Computed values

According to DFT-r2SCAN, CaSe6Sn4Sr in C2/m (remark: doubtful) has a long-wavelength refractive index (mean over directions) of 3.821.